First-principles data

Ba1 Bi2 O1 Sc2 in No. 123
functional: r²SCAN
cell volume (Z = 1): 157.3 Å³

Mg6NiPtPd4 in I4/mmm
functional: MACE-MPA-0 (machine-learned potential)
remark: doubtful: it relaxed to a cell whose proportions differ from the given one's by over 8%
cell volume: 377.6 Å³
number of formula units Z: 2
volume per atom: 15.73 Å³